Calculated properties

r2SCAN+rVV10 predicts that Ag(001) on Ca-ended CaZrO3(010) (orthorhombic perovskite structure) (remark: this method failed a lab check: a work of adhesion's change between two substrates) has a work of separation of 0.77 J/m², a work of adhesion (at most twice the metal's surface energy) of 0.77 J/m² and a contact angle of 114 degrees.
r2SCAN+rVV10 predicts that RbTl2HoBr6 (space group R3) has an electron mass (in the ab plane) of 1.6 m_e and an electron mass (along c) of 0.91 m_e.
r2SCAN gives RuCu₃O₆ (space group R3̄, No. 148) (remark: doubtful) a density of states within about 0.4 eV of the Fermi level of 0.387 states/eV per atom and a spin polarisation near the Fermi level of -21.83 %.
r2SCAN+rVV10 with HSE06 band edges predicts that In on Zn's site in wurtzite ZnTe (space group P63mc) (remark: further charges may be stable) has a transition level above valence band (+1/-1) of 1.69 eV and a transition level below conduction band (+1/-1) of 0.65 eV.
r2SCAN gives Sr(IO₃)₂·H₂O (space group C2/c, No. 15) (remark: has imaginary modes) a static dielectric constant of 10.8.
r2SCAN predicts that SrAgCuSi₂ (space group F222, No. 22) has a density of states within about 0.4 eV of the Fermi level of 0.315 states/eV per atom.
HSE06 predicts that CoV (space group Pm3̄m, No. 221) has a magnetic moment of 1.01 μB per atom.
HSE06 predicts that Ti₃Mo₂ (space group I4/mmm, No. 139) has a lowest optical phonon at the zone centre (negative if imaginary) of 92.97 cm⁻¹.
r2SCAN gives a (111)-oriented surface of MnAu₅ (space group Pmmn, No. 59) a surface energy of 1.12 J/m².
r2SCAN+rVV10 with HSE06 band edges predicts that an aluminum (111)/Al-terminated γ-LiAlO2-type lithium aluminate (101) stack has an electron barrier of 2.22 eV.
r2SCAN+U gives SmCoO3 (space group Pnma) an electron density of states mass of 3.5 m_e, an effective density of conduction states at 300 K of 1.7e+20 per cm³, a distance to the next conduction band of 0.00 eV, a hole mass of 5.1 m_e, a hole density of states mass of 11 m_e and an effective density of valence states at 300 K of 9.4e+20 per cm³.
HSEsol gives haydeeite (Cu₃Mg(OH)₆Cl₂) a Debye temperature of 445 K.